First-principles data

formula; symmetry; functional; remark; mixing enthalpy with respect to Cm Cd₃Hg₄STe₆ and Cm Zn₃Hg₄STe₆ [meV/atom]
ZnCd2Hg4STe6; Cm; HSEsol; doubtful: it includes the strain energy of another functional's geometry; -2.154